First-principles data

Compound, Symmetry, measured, Method, Result
vanadium oxytrifluoride, Pca21, "VOF3 (phase not stated): density = 2.459 g/cm³ (293 K, pycnometry)", r2SCAN+rVV10, energy above hull 49 meV/atom; cohesive energy 4.93 eV/atom; density 2.95 g/cm³
suzukiite (BaVSi2O7), -, "BaVSi2O7 (suzukiite, Ama2): density = 4.03 g/cm³ (from X-ray cell; natural, contains about 3.2% SrO)", r2SCAN+U, energy above hull 0.0 meV/atom; density 4.07 g/cm³
CrSnSe2, P1, -, DFT (r2SCAN), energy above hull 117 meV/atom; cohesive energy 3.47 eV/atom; density 5.45 g/cm³; formation energy with spin-orbit coupling -0.513 eV/atom
MgAlO(PO4), P21/c, "MgAlO(PO4) (α, monoclinic): density = 2.708 g/cm³ (298 K, calculated from X-ray cell)", DFT (r2SCAN), energy above hull 2 meV/atom; cohesive energy 5.81 eV/atom; density 2.78 g/cm³
Na2CuAlAs2, Ibam, -, DFT (r2SCAN), energy above hull 0.0 meV/atom; cohesive energy 3.11 eV/atom; density 4.05 g/cm³
cubic antiperovskite Ca3PN, -, -, DFT (r2SCAN), energy above hull 28 meV/atom; cohesive energy 4.10 eV/atom; density 2.64 g/cm³
Cs3Pb2(CO3)3I, C2/m, -, DFT (r2SCAN), energy above hull 0.0 meV/atom; cohesive energy 4.87 eV/atom; density 4.67 g/cm³; formation energy with spin-orbit coupling -1.655 eV/atom
Sr2ZnSbP, P21/m, -, r2SCAN+rVV10, energy above hull 9 meV/atom; cohesive energy 3.44 eV/atom; density 4.40 g/cm³; formation energy with spin-orbit coupling -1.059 eV/atom
AgNi2CoF8, Cmmm, -, r2SCAN+U, energy above hull 36 meV/atom; density 5.00 g/cm³
PaSn2Se4, Pbam, -, r2SCAN+rVV10, energy above hull 56 meV/atom; cohesive energy 4.43 eV/atom; density 6.03 g/cm³; formation energy with spin-orbit coupling -0.912 eV/atom
Sr2ZrGeO6, Fm-3m, -, DFT (r2SCAN), energy above hull 5 meV/atom; cohesive energy 6.07 eV/atom; density 5.81 g/cm³
Y2Br2F, C2/m, -, r2SCAN+rVV10, energy above hull 35 meV/atom; cohesive energy 4.86 eV/atom; density 4.55 g/cm³